Computed values

| compound | symmetry | method | remark | magnetic moment [μB/formula unit] |
|---|---|---|---|---|
| Fe2Co8Ni5Pd | Cm | DFT-PBEsol | another spin order may be lower | 21.45 |